Task: estimate the r2SCAN+rVV10 shifted to the HSE06 gap result for C$_{3}$H$_{3}$O$_{2}$N$_{4}$I (#2).
Answer: refractive index at long wavelengths 1.87, electronic permittivity 3.50, refractive index at 589 nm 1.94, birefringence at long wavelengths 0.536, birefringence at 589 nm 0.617 and Abbe number 14

Q: What does r2SCAN+rVV10 give for amorphous La41Ti32Hf27 oxide (remark: a learned potential made the glass)?
A: The harmonic heat capacity (500 K) is 0.422 J/(g K) and the harmonic heat capacity (600 K) is 0.434 J/(g K).

Q: What does r2SCAN give for the (001) surface of Ni2Pd3Be3 (P4/mmm) (no spin)?
A: The surface energy is 1.71 J/m².

Q: What does r2SCAN give for La$_{4}$N$_{2}$S$_{3}$ (#58)?
A: The rms displacement at 298 K (S, a) is 0.125 Å, the rms displacement at 298 K (S, b) is 0.096 Å and the rms displacement at 298 K (S, c) is 0.087 Å.